formula	symmetry	case	method	result	experiment
YRu2Ge2	I4/mmm, #139	-	r2SCAN	phonon entropy Sph(50 K) 14.0 J/(mol K); phonon entropy Sph(100 K) 51.0 J/(mol K); phonon entropy Sph(200 K) 115.0 J/(mol K); phonon entropy Sph(298 K) 159.5 J/(mol K); phonon entropy Sph(600 K) 243.5 J/(mol K); phonon entropy Sph(1000 K) 306.5 J/(mol K)	-
Ta2Rh2In	I4/mmm	(001) surface, 8.4 Å film	PBEsol+DMFT	electronic specific-heat coefficient γ 11.085 mJ/(mol K²)	-
MnBr2Cl	Pnna, #52	-	r2SCAN+U+rVV10	energy above the convex hull 111 meV atom⁻¹; D(EF) 0.39 per eV per atom; γ_band 3.64 mJ/(mol K²); ρ 4.08 g/cm³	-
TiC	P-6m2	-	PBEsol+DMFT	electronic specific-heat coefficient γ 0.678 mJ/(mol K²)	TiC (B1 (NaCl type), Fm-3m): Sommerfeld coefficient 0.51 mJ/(mol K²)
Ti2InGa	P4/mmm, #123	-	PBEsol+DMFT	electronic specific-heat coefficient γ 9.640 mJ/(mol K²)	-
Ga2Al3P5	C2, #5	-	PET-OMAD-S (machine-learned potential)	softest optical mode frequency at q = 0 (negative if unstable) 111.3 cm⁻¹; average linear thermal expansion coefficient at 300 K 3.447 ×10⁻⁶ K⁻¹; Grüneisen γ(300 K) 0.484; isobaric heat capacity at 300 K 212.5 J/(mol K); entropy (298.15 K) 237.3 J/(mol K)	-
WCo3AlCu	I4/mmm, #139	-	PBEsol+DMFT	electronic specific-heat coefficient γ 21.408 mJ/(mol K²)	-
D03 Mg3La	-	-	PBEsol	softest optical mode frequency at q = 0 (negative if unstable) 167.4 cm⁻¹; average linear thermal expansion coefficient at 300 K 17.67 ×10⁻⁶ K⁻¹; Grüneisen γ(300 K) 1.355; isobaric heat capacity at 300 K 98.00 J/(mol K); entropy (298.15 K) 139.92 J/(mol K)	-
MgV6O15	Cm, #8	-	r2SCAN	energy above the convex hull 52 meV atom⁻¹; atomization energy per atom 5.84 eV atom⁻¹; D(EF) 0.13 per eV per atom; γ_band 7.0 mJ/(mol K²); ρ 3.55 g/cm³	-
FePS4	C2/m	on the lattice of FePSe4	PBEsol+DMFT	electronic specific-heat coefficient γ 47.142 mJ/(mol K²)	-
La4Pd3PtP2As2O4	Fmm2, #42	-	PBEsol+DMFT	electronic specific-heat coefficient γ 11.86 mJ/(mol K²)	-
AgAuF2	R-3m, #166	-	r2SCAN	energy above the convex hull 99 meV atom⁻¹; atomization energy per atom 2.95 eV atom⁻¹; D(EF) 0.15 per eV per atom; γ_band 1.44 mJ/(mol K²); ρ 9.27 g/cm³; ΔEf with SOC -0.925 eV atom⁻¹	-
Co6SiGe2	P-62m	-	PBEsol+DMFT	electronic specific-heat coefficient γ 70.101 mJ/(mol K²)	-
Au8Ga3	Cmmm, #65	-	r2SCAN	energy above the convex hull 73 meV atom⁻¹; atomization energy per atom 3.32 eV atom⁻¹; D(EF) 0.31 per eV per atom; γ_band 8.0 mJ/(mol K²); ρ 14 g/cm³; ΔEf with SOC -0.056 eV atom⁻¹	-
BaSn3	P63/mmc	-	r2SCAN	isochoric molar heat capacity at 50 K 64.4 J/(mol K); isochoric molar heat capacity at 100 K 88.4 J/(mol K); isochoric molar heat capacity at 200 K 96.8 J/(mol K); isochoric molar heat capacity at 298 K 98.4 J/(mol K); isochoric molar heat capacity at 600 K 99.6 J/(mol K); isochoric molar heat capacity at 1000 K 99.6 J/(mol K)	-
zirconium tin carbide MAX phase (Zr2SnC)	-	-	r2SCAN, quasi-harmonic to first order, at constant pressure, with the electrons' part, if any	r2SCAN isobaric heat capacity at 300 K 87.6 J/(mol K)	-
Pd4NiPt	P1, #1	-	PBEsol+DMFT	electronic specific-heat coefficient γ 35.430 mJ/(mol K²)	-
Ti2Au3	P4/nmm, #129	-	r2SCAN	energy above the convex hull 8 meV atom⁻¹; atomization energy per atom 4.40 eV atom⁻¹; D(EF) 0.43 per eV per atom; γ_band 5.00 mJ/(mol K²); ρ 13.53 g/cm³; ΔEf with SOC -0.507 eV atom⁻¹	-
CaAg3O(PO4)3	P21/m, #11	-	r2SCAN	energy above the convex hull 102 meV atom⁻¹; atomization energy per atom 4.52 eV atom⁻¹; D(EF) 0.15 per eV per atom; γ_band 7.0 mJ/(mol K²); ρ 4.32 g/cm³	-
BaLa2Ni4Ga2	C2/m, #12	-	r2SCAN	energy above the convex hull 68 meV atom⁻¹; atomization energy per atom 4.19 eV atom⁻¹; D(EF) 0.69 per eV per atom; γ_band 14.58 mJ/(mol K²); ρ 7.11 g/cm³	-
Pd4AgAu5	P4/mmm, #123	-	r2SCAN	energy above the convex hull 31 meV atom⁻¹; atomization energy per atom 3.73 eV atom⁻¹; D(EF) 0.32 per eV per atom; γ_band 7.6 mJ/(mol K²); ρ 15.25 g/cm³; ΔEf with SOC -0.091 eV atom⁻¹	-
Zr4SnN2S	P-6m2, #187	-	r2SCAN	energy above the convex hull 85 meV atom⁻¹; atomization energy per atom 6.34 eV atom⁻¹; D(EF) 0.50 per eV per atom; γ_band 9.52 mJ/(mol K²); ρ 6.97 g/cm³; ΔEf with SOC -1.518 eV atom⁻¹	-
Fe2Ni2Ir	Cmcm, #63	-	PET-OMat, harmonic, at constant volume, on a structure that the potential relaxed and DFT didn't	MLIP harmonic CV(298 K) 116.5 J/(mol K)	-
Hf2CTe	P63/mmc, #194	-	r2SCAN	energy above the convex hull 23 meV atom⁻¹; atomization energy per atom 6.59 eV atom⁻¹; D(EF) 0.18 per eV per atom; γ_band 1.68 mJ/(mol K²); ρ 11.74 g/cm³; ΔEf with SOC -0.935 eV atom⁻¹	-